formula & symmetry & functional & result \\
\hline
NiF3 & Fm-3m & r²SCAN+U & unit cell volume 413.8 Å³; number of atoms in the cell 32; volume per atom 12.93 Å³ \\
Ga4P3As & Amm2 & DFT-LDA & unit cell volume 323.5 Å³; number of formula units Z 2 \\
rubidium hexafluorostannate(IV) & P$\bar{3}$m1 & r2SCAN meta-GGA & unit cell volume 151.3 Å³; number of atoms in the cell 9 \\
AsSCl & P3m1 & r²SCAN+D3(BJ) & unit cell volume (Z = 1) 66.88 Å³; volume per atom 22.29 Å³ \\
copper thiochromite & Pnnm & DFT (PBE) & unit cell volume 251.7 Å³; number of formula units Z 2; volume per atom 17.98 Å³ \\
CuAu-ordered Ga$_{2}$AsSb & - & PW91 & unit cell volume 109.2 Å³; number of formula units Z 1 \\
In3P2Sb & Imm2 & r2SCAN meta-GGA & unit cell volume 343.1 Å³; number of atoms in the cell 12; volume per atom 28.59 Å³ \\
TcIn$_{14}$SrO$_{24}$ & P$\bar{1}$ & r2SCAN meta-GGA & unit cell volume (Z = 1) 530.0 Å³; volume per atom 13.25 Å³ \\
Si$_{3}$P$_{4}$ & P31c & N12 & unit cell volume (28 atoms) 546.8 Å³ \\
Sn$_{3}$AlTa$_{2}$ & Fmm2 & r²SCAN-L & unit cell volume 535.7 Å³; number of atoms in the cell 24 \\
strontium chlorate & P2$_{1}$ & r2SCAN meta-GGA & unit cell volume (18 atoms) 288.5 Å³ \\
Sn$_{2}$CoMg$_{2}$ & P2$_{1}$/m & r2SCAN meta-GGA & unit cell volume (Z = 2) 210.3 Å³; volume per atom 21.03 Å³ \\
AuFe$_{2}$La$_{6}$ & Immm & r2SCAN meta-GGA & unit cell volume 1052 Å³; number of atoms in the cell 36 \\
GaAlAsBi & Pmn2$_{1}$ & r²SCAN+rVV10 & unit cell volume 214.9 Å³; number of atoms in the cell 8 \\
MnFe3Ge8 & C222 & DFT-LDA & unit cell volume 321.5 Å³; number of atoms in the cell 24 \\
In$_{2}$Zr$_{3}$B$_{4}$ & P$\bar{3}$m1 & r2SCAN meta-GGA & unit cell volume 131.1 Å³; number of formula units Z 1; volume per atom 14.57 Å³ \\